| formula | space group | case | method | remark | result |
|---|---|---|---|---|---|
| Ru₂Co₃Ni₂ | R3m, no. 160 | - | PBEsol+DMFT | not the ground state | largest local d moment surviving at long times in the paramagnet 0.750 μB; highest instantaneous on-site magnetic moment of the d electrons 1.647 μB; mass enhancement m*/m 1.995 |
| CuNi(CN)4 | Cmcm | - | r²SCAN+rVV10 | - | convex hull distance ΔE_hull 406 meV atom⁻¹; cohesive energy per atom 5.52 eV/atom; ρ_calc 2.60 g/cc |
| VMoC | Pmn2₁, no. 31 | - | r²SCAN | - | average volume per atom 11.6 A^3/atom |
| Ta₅MoN₆ | Imm2, no. 44 | - | PET-MAD-S 1.6 (machine-learned potential) | - | lowest optical phonon frequency at Γ (imaginary shown as negative) 132.7 cm⁻¹ |
| La₂Sn₂O₇ pyrochlore | - | - | PET-OMAD-S (machine-learned potential) | - | average volume per atom 14.0 A^3/atom |
| strontium fluoride (110) [Fm-3m] on potassium manganese fluoride (110) [Pm-3m] | - | - | r²SCAN+rVV10 | - | work of separation 0.607 J/m²; shortest film–substrate distance 2.39 Å; interface dipole Δ -0.740 eV |
| Sc₂TiZn | P4/mmm, no. 123 | - | r²SCAN | - | mean atoms-in-molecules (AIM) charge on Sc 1.21 e; mean atoms-in-molecules (AIM) charge on Ti -0.96 e; mean atoms-in-molecules (AIM) charge on Zn -1.47 e |
| Ga₃AlN₃P | R3m, no. 160 | -1% isotropic strain within the (0001) plane | r²SCAN | - | lattice parameter along the a axis 6.598 Å; c-axis length 8.268 Å; ρ_calc 4.940 g/cc; mean NN distance 1.986 Å; distance from gallium to the closest atom in its first coordination shell 2.008 Å; maximum first-shell Ga–neighbour separation r_max 2.194 Å |
| RuRhSn₄ | I4/mcm, no. 140 | - | r²SCAN | - | electric field gradient V_zz at Ru 2.07 ×10²¹ V/m²; electric field gradient asymmetry η at the ruthenium nucleus 0.00; magnitude of C_Q(Ru) 23.0 MHz; highest ν_NQR(Ru) 6.90 MHz; electric field gradient V_zz at Rh -2.02 ×10²¹ V/m²; electric field gradient asymmetry η at the rhodium nucleus 0.00 |
| La₃Rh₂(CN)₂N | I4/mmm, no. 139 | - | r²SCAN | - | partial DOS of La 5d states at E_F per eV and La atom 0.30; partial DOS of La 4f states at E_F per eV and La atom 0.053; partial DOS of Rh 4d states at E_F per eV and Rh atom 0.30; partial DOS of C 2p states at E_F per eV and C atom 0.11; partial DOS of N 2p states at E_F per eV and N atom 0.053 |
| PdPt3Te4 | C2/m | - | HSE | - | computed energy band gap 0.00 eV |
| α-Al₂O₃ | - | C_O-Zr_Al pair | PBE0 | - | charge-state transition level (+3/+2) referenced to the VBM 2.83 eV; charge-state transition level (+2/+1) referenced to the VBM 2.87 eV; charge-state transition level (+1/0) referenced to the VBM 3.33 eV; charge-state transition level (0/-1) referenced to the VBM 4.93 eV |
| iron(110) [Im-3m] on gallium phosphide (110) [F-43m] | - | - | r²SCAN+rVV10 | this method failed a lab check: work of separation | work of separation 2.88 J/m² |
| Mo₂S₃ | P2₁/m, no. 11 | - | r²SCAN | - | lattice parameter along the a axis 6.138 Å; cell length b 3.208 Å; c-axis length 8.693 Å; interaxial angle β 102.66 degrees |
| h-BN | P6₃/mmc, no. 194 | Si_B center, growth conditions most conducive to defect formation | r²SCAN+rVV10 with HSE06 band edges | The perfect crystal gains by a distortion that a defect or a carrier set off in another calculation, so it is probably unstable at 0 K, and these numbers are for the undistorted form | defect formation energy E^f for a mid-gap Fermi level 2.79 eV |
| As₂SeS₂ | R-3m, no. 166 | - | HSE06+SOC | - | number density of carriers of each sign without doping at 600 K 1.6e+15 per cm³; number density of carriers of each sign without doping at 900 K 1.5e+17 per cm³ |
| ordered Cd₀.₅Hg₀.₅SnSe | Pccm, no. 49 | periodic 1/1 multilayer | r²SCAN | - | E_f -0.24 eV/atom |
| YOS | Cmce, no. 64 | - | r²SCAN | - | convex hull distance ΔE_hull 38 meV atom⁻¹; cohesive energy per atom 6.20 eV/atom; ρ_calc 4.57 g/cc |
| C30H26N8NiO4S6 | P-1 | - | r²SCAN+rVV10 | - | average volume per atom 10.7 A^3/atom |
| Sc4FeCu | P4/mmm | - | r²SCAN | - | bulk modulus B_0 68 GPa |
| C₇H₆CuIN₄ | C2, no. 5 | - | r²SCAN | - | r2SCAN-calculated gap in the absence of spin-orbit effects 1.66 eV |
| YRu | P6₃/mmc, no. 194 | - | MACE-MPA-0 (machine-learned potential) | - | isotropic shear modulus μ (Hill approximation) 33.49 GPa; Hill-averaged Young's modulus 88.94 GPa; stiffness matrix element C11 113.6 GPa; stiffness matrix element C12 47.29 GPa; stiffness matrix element C13 73.41 GPa; stiffness matrix element C33 213.7 GPa |
| ordered BeSiAs₁.₅P₀.₅ | C2, no. 5 | V_Si center | r²SCAN with HSE06 band edges | further charges may be stable | number of unpaired electrons per defect of charge +1 1; number of unpaired electrons per defect of charge 0 0.00; number of unpaired electrons per defect of charge -2 2 |
| Cr₂CuAs₂ | Immm, no. 71 | - | r²SCAN+rVV10 | the magnetic order is undecided | net spin moment 0.00 μB/atom |